compound, space group, method, result
ReZn5Al, Immm, r2SCAN, volume of the conventional unit cell 213.2 Å³; number of formula units Z 2; volume per atom 15.23 Å³
cubic TiCs2Cl6, #225, PBEsol, volume of the conventional unit cell (36 atoms) 1054 Å³
orthorhombic Hf2PbBaO6, #38, PBE, volume of the conventional unit cell 295.7 Å³; number of atoms in the cell 20
Ba4PbSeBr2, P2/m, r2SCAN+rVV10, volume of the conventional unit cell (8 atoms) 317.8 Å³
cubic Al2Be3Cu16, #225, r2SCAN, volume of the conventional unit cell (252 atoms) 2868 Å³
rhombohedral ordered Ba0.25Sr0.375Ca0.375, #155, r2SCAN, "volume of the conventional unit cell (hexagonal axes, 24 atoms) 1334 Å³; volume per atom 55.60 Å³"
rhombohedral GaVO2, #166, PET-OMAD-S (machine-learned potential), "volume of the conventional unit cell (hexagonal axes, 12 atoms) 128.8 Å³"
cubic FeMg2H6, #225, SevenNet-0 (machine-learned potential), volume of the conventional unit cell (36 atoms) 262.3 Å³